Simulation summary

formula & symmetry & method & longitudinal speed of sound in a polycrystal [km/s] & transverse speed of sound in a polycrystal [km/s] & elastic Debye temperature [K] \\
\hline
NbMn₄Cd & F-43m, cubic & MACE-MPA-0 (machine-learned potential) & 5.231 & 2.658 & 372.3 \\
ordered Cd₀.₅Zn₀.₅SiSb₀.₅P₁.₅ & P1, triclinic & PBEsol & 5.486 & 3.054 & 363.2 \\
PtCo₃ & Pm-3m, cubic & PET-OMat-S (machine-learned potential) & 4.455 & 2.815 & 400.8 \\
TiVW₂N₂ & Imm2, orthorhombic & PBEsol & 6.473 & 3.640 & 537.1 \\